Calculated properties

When monoclinic ReAu3Cu [C2/c] (under biaxial strain of -1% in the (100) plane) is calculated with PBEsol, the a-axis lattice constant is 4.785 Å, the cell parameter along the b axis is 13.91 Å, the c is 4.719 Å, the volumetric mass density is 18.14 g cm⁻³, the average nearest-neighbor distance ⟨dNN⟩ is 2.713 Å and the distance from copper to the closest atom in its first coordination shell is 2.690 Å.